orthorhombic Mg(NH₃)₂Cl₂ in Imma; r²SCAN+rVV10; energy above hull 0.0 meV/atom; cohesive energy 3.52 eV/atom; density 1.77 g/cm³
3R-MoTe2 in R3m; r²SCAN+rVV10; highest phonon frequency 293 cm-1; highest longitudinal phonon frequency at gamma 293 cm-1; mean phonon frequency 159 cm-1; Debye temperature of the mean phonon frequency 305 K; widest phonon gap 43 cm-1; zero point energy 29.5 meV/atom
Sm3S4 in I-43d; HSE06; calculated band gap 0.0 eV
orthorhombic Mg₄Te₃S in Pmn2₁, F replacing Te, position 2a, x/a = 0, y/b = 0.16, z/c = 0.61; HSE06 (remark: further charges may be stable); transition level above valence band (+1/-1) 2.50 eV; transition level below conduction band (+1/-1) 0.83 eV